First-principles data

## YHg (Pm-3m)
r²SCAN results
density: 9.45 g/cm³
energy above competing phases: -50 meV/atom
cohesive energy: 2.88 eV/atom
states at Fermi level: 0.67 per eV per atom

## bismuth nickel cobalt oxide Bi2NiCoO6 (P2_1/c)
r2SCAN+U results
density: 9.30 g/cm³

## amorphous Ni–Ta–Si (68 at.% Ni, 5 at.% Ta and 27 at.% Si)
r²SCAN results
remark: a learned potential made the glass
density: 8.365 g/cm³
mean coordination: 12.003
mean bond length: 2.498 Å
formation energy: -0.376 eV/atom

## CaGeF6 (R-3)
r²SCAN results
density: 3.28 g/cm³
energy above competing phases: -38 meV/atom
cohesive energy: 4.71 eV/atom

## Be2SeS (Cmmm)
HSE06 results
density: 3.272 g/cm³
mean distance to the nearest neighbour: 2.129 Å
lattice constant a: 8.460 Å
lattice constant b: 8.720 Å
lattice constant c: 3.551 Å
mean distance from S to its 4 nearest neighbours: 2.111 Å

## amorphous Fe–Ta–Cr (61 at.% Fe, 20 at.% Ta and 19 at.% Cr)
r²SCAN results
remark: a learned potential made the glass
density: 10.002 g/cm³
mean coordination: 12.705
mean bond length: 2.690 Å
formation energy: 0.220 eV/atom

## amorphous Sb22Te40Se38
r2SCAN+rVV10 results
remark: a learned potential made the glass
density: 5.469 g/cm³
Young's modulus: 19.989 GPa
mean coordination: 2.440
mean bond length: 2.715 Å
formation energy: -0.034 eV/atom

## Y3CuSnSe7 (P63)
r²SCAN results
density: 5.67 g/cm³
energy above competing phases: 33 meV/atom
cohesive energy: 4.59 eV/atom
experiment: density 5.8564 g/cm³ (hexagonal, calculated from X-ray cell)

## BaLa4Si3O13 (P21/m)
r²SCAN results
density: 5.34 g/cm³
energy above competing phases: 9 meV/atom
cohesive energy: 6.81 eV/atom

## LiAlSnPbO6 (R3)
HSE06 results
density: 6.837 g/cm³
mean distance to the nearest neighbour: 1.951 Å
lattice constant a: 5.174 Å
lattice constant c: 14.33 Å
mean distance from the Li site to its 6 nearest neighbours: 2.271 Å

## palladium silver silicide Pd2AgSi4 (R-3m)
r²SCAN results
density: 6.18 g/cm³

## barium yttrium titanium oxide BaY2TiO6 (P4_2/n)
r²SCAN results
density: 5.61 g/cm³
energy above competing phases: 116 meV/atom
cohesive energy: 6.72 eV/atom

## Sr10Sb2Te7 (I-4m2)
r2SCAN+rVV10 results
density: 4.67 g/cm³
energy above competing phases: 36 meV/atom
cohesive energy: 4.04 eV/atom

## RuBO3 (R-3c)
r²SCAN results
density: 5.79 g/cm³
energy above competing phases: 57 meV/atom
cohesive energy: 5.95 eV/atom

## Bi4As2Se3 (P-3m1)
rev-vdW-DF2 results
density: 8.01 g/cm³
energy above competing phases: 26 meV/atom

## amorphous Sn-doped In2O3 (19 cation % Sn)
r2SCAN+rVV10 results
remark: a learned potential made the glass
density: 6.818 g/cm³
Young's modulus: 106.896 GPa
mean coordination of the cations: 5.662
mean bond length: 2.141 Å
formation energy: -1.779 eV/atom

## Ge3Sb4 (P2/m), no spin
r2SCAN+rVV10 results
density: 5.84 g/cm³
cohesive energy: 3.29 eV/atom
states at Fermi level: 0.077 per eV per atom

## orthorhombic perovskite YCoO3
r2SCAN+U results
density: 6.35 g/cm³

## Ca2MoTeO8 (P2)
r²SCAN results
density: 4.63 g/cm³
energy above competing phases: 46 meV/atom
cohesive energy: 5.21 eV/atom

## magnesium indium oxide Mg2InO4 (P1)
r²SCAN results
density: 4.75 g/cm³
energy above competing phases: 116 meV/atom
cohesive energy: 4.70 eV/atom

## 6H-SrMnO3
r²SCAN results
density: 5.59 g/cm³
energy above competing phases: 6 meV/atom
cohesive energy: 5.33 eV/atom

## strontium dysprosium tantalum oxide Sr2DyTaO6 (P2_1/c)
r2SCANh results
density: 7.29 g/cm³
energy above competing phases: -45 meV/atom

## RaAg2Au4 intermetallic (Pnma)
r²SCAN results
density: 13.17 g/cm³
energy above competing phases: 63 meV/atom
cohesive energy: 3.29 eV/atom
states at Fermi level: 0.25 per eV per atom

## YScMnNiIr (P4/nmm)
r²SCAN results
density: 7.94 g/cm³
energy above competing phases: 67 meV/atom
cohesive energy: 5.19 eV/atom
states at Fermi level: 0.82 per eV per atom